r²SCAN+rVV10 shifted to the HSE06 gap run on Sb2Te2S [R-3m] finished: long-wavelength index of refraction = 5.01, ε_inf = 25.1, optical constant n at 589 nm = 5.72, long-wavelength refractive-index anisotropy = 0.608, optical anisotropy Δn (589 nm) = 0.126, direct optical absorption onset E_onset at 1 μm⁻¹ = 0.84 eV